Calculated properties

The Nd_Zr defect in ordered Hf0.75Zr0.25O2 [P1, triclinic] (in the growth regime where the defect forms most readily) was studied in r²SCAN with HSE06 band edges, where its E_form at the VBM (q = +1) equals 2.10 eV, its E_form at the VBM (q = 0) equals 2.20 eV and its E_form at the VBM (q = -1) equals 3.07 eV.